Computed values

Q: What does DFT (r2SCAN) give for Li3TaSe4 (I-42m)?
A: The conventional cell volume is 401.2 Å³ and the number of atoms in the cell is 16.

Task: estimate the DFT (r2SCAN) result for Cu16Ta3Nb12WO48 (C2).
Answer: conventional cell volume 2200 Å³, number of formula units Z 2 and volume per atom 13.75 Å³

Task: estimate the AM05 result for Mg2AuInS4 (Fmm2).
Answer: conventional cell volume (Z = 4) 754.2 Å³

Task: estimate the DFT (r2SCAN) result for Sc2CoP (Amm2).
Answer: conventional cell volume 133.8 Å³ and number of atoms in the cell 8

Task: estimate the Stillinger-Weber (force field) result for ZnSe (zinc(II) selenide) (R3m).
Answer: conventional cell volume (hexagonal axes) 546.6 Å³, number of atoms in the cell 24 and volume per atom 22.78 Å³

Q: What does AM05 give for CsRbHCl (R3m)?
A: The conventional cell volume (hexagonal axes, 12 atoms) is 427.5 Å³ and the volume per atom is 35.62 Å³.

Q: What does r²SCAN+rVV10 give for β-HfMo2O8 (C2/c)?
A: The conventional cell volume is 560.1 Å³ and the number of atoms in the cell is 44.

Q: What does DFT (PBEsol) give for ordered Ba0.5Sr0.5TiO3 (R3m)?
A: The conventional cell volume (hexagonal axes) is 369.8 Å³ and the number of atoms in the cell is 30.

Task: estimate the DFT (r2SCAN) result for Ni4BeSi (Pmn21).
Answer: conventional cell volume (12 atoms) 119.6 Å³ and volume per atom 9.970 Å³

Task: estimate the PET-OMAD-S+D3(BJ) (machine-learned potential) result for InPS2Se2 (C2).
Answer: conventional cell volume (Z = 2) 283.1 Å³ and volume per atom 23.59 Å³

Task: estimate the DFT (PBEsol) result for Li4HgN2 (R-3m).
Answer: conventional cell volume (hexagonal axes) 229.9 Å³, number of atoms in the cell 21 and volume per atom 10.95 Å³

Q: What does PBEsol+D3 give for hexagonal zinc(II) sulfide?
A: The conventional cell volume (Z = 2) is 76.28 Å³ and the volume per atom is 19.07 Å³.